marcasite-type RuTe2 in Pnnm, orthorhombic, mobile holes (h⁺) by HSE06+SOC → S (600 K, doping 1e+18 cm⁻³) 514 uV/K, S (600 K, doping 1e+19 cm⁻³) 318 uV/K, S (600 K, doping 1e+20 cm⁻³) 144 uV/K, S (600 K, doping 1e+21 cm⁻³) 53 uV/K
ZnSnSbAs in R3m, electrons by HSE06+SOC → S (600 K, doping 1e+18 cm⁻³) -184 uV/K, S (600 K, doping 1e+19 cm⁻³) -279 uV/K, S (600 K, doping 1e+20 cm⁻³) -124 uV/K